{"compound": "Ag4Sn", "space_group": "No. 68", "method": "PBE", "volume of the conventional unit cell (20 atoms) [Å³]": 421.2, "volume per atom [Å³]": 21.06}